DFT results

Task: estimate the PBE result for Ni6PtPdCo6Fe2 in I-42m, tetragonal (remark: another spin order may be lower).
Answer: total magnetic moment 19.28 μB/formula unit